Calculated properties

With GLLB-SC, we obtain for zincblende ZnO a computed lowest direct band-gap energy E_dir of 2.174 eV. Experimentally, it has a band gap of 3.27 eV (zinc blende). With PBEsol, we obtain for CsSbP2O8 (P-3) (-1.6% uniaxial strain along [0001]) a computed lowest direct band-gap energy E_dir of 3.264 eV. With HSE06, we obtain for orthorhombic ordered Sn0.5Si0.5O2 (Cmmm) (+2.4% biaxial strain in the (001) plane) a computed lowest direct band-gap energy E_dir of 3.351 eV. With WC, we obtain for a sheet of Sb2Te3 (+1.6% uniaxial strain along a shortest lattice vector) a computed lowest direct band-gap energy E_dir of 0.789 eV.